Simulation summary

Compound; Symmetry; System; Method; Result
Nb₂Fe; I4/mcm; (100) surface plane, 6.0-Å-thick slab; PBEsol+DMFT; electronic specific-heat coefficient γ 23.661 mJ/(mol K²)
Hf₂Zr₃NbN₆; C2/m; -; r²SCAN; "E_above_hull 60 meV per atom; atomisation energy per atom 7.21 eV atom⁻¹; DOS at EF 0.31 per eV per atom; γ_band 8.8 mJ/(mol K²); mass per unit volume 9.56 g/cm^3; spin-orbit-corrected formation energy per atom -1.799 eV atom⁻¹"
Mo₂TeSeS₂; P3m1; -; r2SCAN+rVV10; "CV at 50 K 25.8 J/(mol K); CV at 100 K 69.6 J/(mol K); CV at 200 K 117.0 J/(mol K); CV at 298 K 133.2 J/(mol K); CV at 600 K 145.2 J/(mol K); CV at 1000 K 148.2 J/(mol K)"
Nb₃Al₃C; Fd3̄m; -; r²SCAN; "E_above_hull 36 meV per atom; atomisation energy per atom 5.89 eV atom⁻¹; DOS at EF 0.39 per eV per atom; γ_band 6.44 mJ/(mol K²); mass per unit volume 6.01 g/cm^3"